Computed values

Formula; Symmetry; Theory; Formation energy per atom [eV/atom]
ordered Ta0.5Nb0.5C; P-6m2, hexagonal; DFT-PBEsol; -0.23
Li3La; Pm-3m; DFT-PBE; 0.27